First-principles data

Q: What does r2SCAN+rVV10 give for Y₄SnTe₂S [Imma, orthorhombic]?
A: The volume of the unit cell is 873.3 Å³ and the number of atoms in the cell is 32.

Task: estimate the DFT (r2SCAN) result for Hg₂CdZnS₄ [P2, monoclinic].
Answer: cell volume V 770.2 Å³, number of atoms in the cell 32 and volume per atom 24.07 Å³

Task: estimate the DFT (LDA) result for GeF₂ [P4₁2₁2, tetragonal].
Answer: cell volume V 170.1 Å³ and number of atoms in the cell 12

Q: What does DFT (PBE) give for SrRu₂As₂ [I4/mmm, tetragonal]?
A: The volume of the conventional unit cell is 201.1 Å³ and the number of atoms in the cell is 10.

Task: estimate the r2SCAN+D3(BJ) result for Hg₃Sb₂AsP₃ [Cm, monoclinic].
Answer: cell volume 488.9 Å³ and number of atoms in the cell 18

Task: estimate the DFT (r2SCAN) result for Cu7Hg6 [I-43m].
Answer: cell volume V (Z = 4) 848.1 Å³ and volume per atom 16.31 Å³

Task: estimate the DFT (PBE) result for Ba₂BiTaO₆ [P4/mmm, tetragonal].
Answer: unit cell volume 163.6 Å³, number of atoms in the cell 10 and volume per atom 16.36 Å³

Q: What does mBEEF give for Cs₂PbCl₆ [P3̄m1, trigonal]?
A: The cell volume V (9 atoms) is 305.0 Å³.

Task: estimate the DFT (r2SCAN) result for TiAl [P6̄m2, hexagonal].
Answer: unit cell volume (2 atoms) 33.02 Å³

Q: What does r2SCAN+U+rVV10 give for Co₂(PO₄)F [C2/m, monoclinic]?
A: The unit cell volume is 398.1 Å³ and the number of atoms in the cell is 32.

Task: estimate the DFT (r2SCAN) result for PdAu2Ga6 [Immm].
Answer: volume of the conventional unit cell 330.7 Å³ and number of atoms in the cell 18

Task: estimate the DFT (PBEsol) result for TaVCN [P4/mmm].
Answer: volume of the unit cell 39.39 Å³ and number of formula units Z 1

Task: estimate the r2SCAN+D3(BJ)-ATM result for AgSbS [Pnma].
Answer: conventional cell volume (Z = 4) 320.4 Å³ and volume per atom 26.70 Å³

Q: What does DFT (PBEsol) give for K2PdCu2Cl8 [C2/m]?
A: The cell volume is 621.8 Å³ and the number of formula units Z is 2.

Q: What does BEEF-vdW give for BiTeO [I4/mmm, tetragonal]?
A: The volume of the unit cell is 298.7 Å³ and the number of formula units Z is 4.

Task: estimate the DFT (r2SCAN) result for Na2CaSiO4 [P213].
Answer: cell volume 409.6 Å³ and number of formula units Z 4

Task: estimate the DFT (r2SCAN) result for W₃Mn [Fm3̄m, cubic].
Answer: cell volume (16 atoms) 241.8 Å³ and volume per atom 15.11 Å³

Q: What does SevenNet-0+D3(BJ) (machine-learned potential) give for Li2GeO3 [Cmc21]?
A: The unit cell volume is 256.3 Å³ and the number of formula units Z is 4.

Q: What does PET-OMAD-S (machine-learned potential) give for CsBr2 [C2/m]?
A: The cell volume is 531.2 Å³, the number of formula units Z is 4 and the volume per atom is 44.26 Å³.

Q: What does r2SCAN+rVV10 give for Cs₂SnBi₂ [Ibam, orthorhombic]?
A: The unit-cell volume (20 atoms) is 977.0 Å³.

Task: estimate the DFT (PBEsol) result for MnSe [R3̄m, rhombohedral].
Answer: cell volume V (hexagonal axes, Z = 3) 111.6 Å³

Q: What does r2SCAN+rVV10 give for Ba₂LaN₂ [P6₃/mmc, hexagonal]?
A: The cell volume (Z = 2) is 271.6 Å³.

Q: What does DFT (r2SCAN) give for Ti4AgGa7Al4 [Pmmm]?
A: The unit cell volume (Z = 1) is 248.8 Å³ and the volume per atom is 15.55 Å³.

Q: What does DFT (r2SCAN) give for Mn₂InSn [P4/mmm, tetragonal] (remark: not the ground state; doubtful)?
A: The cell volume (4 atoms) is 77.14 Å³ and the volume per atom is 19.29 Å³.

Task: estimate the DFT (PBEsol) result for In4Al3P4Sb3 [R3m].
Answer: unit cell volume (hexagonal axes, 42 atoms) 1128 Å³ and volume per atom 26.86 Å³

Task: estimate the DFT (r2SCAN) result for HfSn2GeO8 [Cmmm].
Answer: volume of the unit cell 275.9 Å³ and number of atoms in the cell 24

Task: estimate the DFT (r2SCAN) result for Ra₂SnO₄ [I4/mmm, tetragonal].
Answer: cell volume (Z = 2) 244.3 Å³

Q: What does r2SCAN+rVV10 give for LuAgTe₂ [P4̄2₁m, tetragonal]?
A: The unit cell volume (8 atoms) is 225.9 Å³.

Q: What does DFT (PBEsol) give for NbMoAl10 [R-3]?
A: The cell volume (hexagonal axes) is 561.4 Å³ and the number of atoms in the cell is 36.

Task: estimate the MACE-MPA-0 (machine-learned potential) result for BaS₆ [C2/c, monoclinic].
Answer: unit cell volume (Z = 4) 820.0 Å³

Q: What does hybrid DFT (HSE06) give for LaYAuGe [Amm2]?
A: The unit cell volume (Z = 2) is 208.3 Å³.

Q: What does MACE-MPA-0 (machine-learned potential) give for Sc₅Ag₄Zn [P4/mmm, tetragonal]?
A: The unit-cell volume is 201.1 Å³ and the number of atoms in the cell is 10.